formula  symmetry  functional  result
CsH2AsO4  Fdd2  HSE06  cell volume V (64 atoms) 1045 Å³
PbCdS2  I4/mcm, no. 140  r2SCAN  cell volume V (16 atoms) 364.0 Å³